{"formula": "trigonal barium magnesium tantalum oxide (Ba3MgTa2O9)", "sg": "No. 164", "xc": "DD-r²SCANH with spin-orbit coupling", "excess of the smallest direct bandgap over the fundamental bandgap at the DD-r2SCANH level [eV]": 0.12}
{"formula": "clinopyroxene ZnCaGe2O6", "sg": "No. 15", "xc": "DD-r²SCANH with spin-orbit coupling", "excess of the smallest direct bandgap over the fundamental bandgap at the DD-r2SCANH level [eV]": 0.15}
{"formula": "monoclinic SnHgLi2Se4", "sg": "No. 7", "xc": "DD-r²SCANH with spin-orbit coupling", "excess of the smallest direct bandgap over the fundamental bandgap at the DD-r2SCANH level [eV]": 0.00}
{"formula": "monoclinic Tl5Ag3P4S12", "sg": "No. 15", "xc": "DD-r²SCANH with spin-orbit coupling", "excess of the smallest direct bandgap over the fundamental bandgap at the DD-r2SCANH level [eV]": 0.05}
{"formula": "orthorhombic silver(I) tricyanomethanide (AgC4N3)", "sg": "No. 46", "xc": "DD-r²SCANH with spin-orbit coupling", "excess of the smallest direct bandgap over the fundamental bandgap at the DD-r2SCANH level [eV]": 0.08}
{"formula": "monoclinic Ba5Sb2O2", "sg": "No. 9", "xc": "DD-r²SCANH with spin-orbit coupling", "excess of the smallest direct bandgap over the fundamental bandgap at the DD-r2SCANH level [eV]": 0.04}